Sr2ScAlS5 (#36) (at 300 K) was studied in r²SCAN, where its force from third-order IFCs as % of that from second-order IFCs at classical thermal displacements equals 18, its four-phonon scattering as a percentage of all scattering of heat-carrying phonons equals 9 and its percentage contribution of tunneling to thermal conductivity equals 8.